Computed values

At the r2SCAN with HSE06 band edges level, NbRu on amorphous SiO2 (remark: a learned potential made the glass; doubtful) shows a hole injection barrier of 5.12 eV. At the r2SCAN with HSE06 band edges level, crystalline NbVC2 on amorphous Al2O3 with 2 O/nm² between them (remark: a learned potential made the glass; doubtful) shows a hole injection barrier of 2.97 eV. At the r2SCAN with hybrid band edges level, a-Y0.7Zr0.3O1.65 on GaN (remark: a learned potential made the glass) shows a valence band discontinuity (barrier for holes) of 1.27 eV. At the r2SCAN with hybrid band edges level, a-Zr0.6Y0.4O1.8 on GaN (remark: a learned potential made the glass) shows a valence band discontinuity (barrier for holes) of 1.151 eV.